Computed values

monoclinic ordered Ga$_{0.125}$Al$_{0.875}$N (space group Cm, #8), Mg$_{\mathrm{Ga}}$
functional: DD-RSH-CAM
remark: further charges may be stable
FWHM at 300 K of the luminescence from electron capture by a centre of charge 0: 0.64 eV

monoclinic Mg$_3$CrI$_8$ (space group C2/m, #12)
functional: r²SCAN + spin-orbit coupling
spin contribution to the magnetization: 0.11 T

orthorhombic Sr$_5$Rh$_{14}$B$_{10}$ (space group Fmmm, #69), (001) face, 3 Rh termination above 2 B and Sr
functional: r²SCAN
electron work function: 4.2 eV

tetragonal ZrPS (space group P4/nmm, #129)
functional: HSE
remark: doubtful: it includes the strain energy of another functional's geometry
E$_f$: -1.4 eV atom⁻¹

CdRhF6 (space group R-3)
functional: r²SCAN
cell length a: 5.105 Å
lattice parameter c: 14.49 Å
ρ: 5.014 g/cc
average nearest-neighbor distance ⟨d$_{NN}$⟩: 1.960 Å

orthorhombic La$_5$Au$_2$Ge$_2$ (space group Cmce, #64)
functional: r²SCAN
calculated VBM–CBM gap: 0.0 eV

hexagonal TaTi$_2$N$_3$ (space group P6$_3$mc, #186)
functional: SCAN
density of states within about 0.4 eV of the Fermi energy: 0.473 states/eV per atom

cubic RbLiS (space group F$\bar{4}$3m, #216)
functional: GGA-PBEsol
lowest Γ-point phonon frequency excluding acoustic modes (imaginary reported as negative): 119.8 1/cm

silicon phosphorus aluminum oxide glass (P/(Si+P+Al) = 0.21, Al/(Si+P+Al) = 0.1)
functional: r²SCAN+rVV10
remark: a learned potential made the glass
average Born dynamical charge of aluminum: 2.73 e
average Born dynamical charge of oxygen: -1.59 e
average Born dynamical charge of phosphorus: 3.46 e
average Born dynamical charge of silicon: 3.28 e

2D heterostructure SnS/MoSSe
functional: r²SCAN+rVV10
E$_{bind}$: 19.38 meV/Å²
vertical distance between the layers: 3.411 Å
interface dipole energy: -0.06 eV

orthorhombic ordered MgS$_{0.2}$Se$_{0.8}$ (space group Immm, #71), +3.6% uniaxial strain along [010]
functional: GGA-PBEsol
average volume per atom: 20 Å3/atom

rhombohedral ordered Mg$_{0.4}$Zn$_{0.6}$Se$_{0.6}$Te$_{0.4}$ (space group R3m, #160)
functional: HSE
ρ: 4.543 g/cc
average nearest-neighbor distance ⟨d$_{NN}$⟩: 2.553 Å
cell length a: 4.228 Å
⟨d⟩ from the Mg site to its 4 NNs: 2.653 Å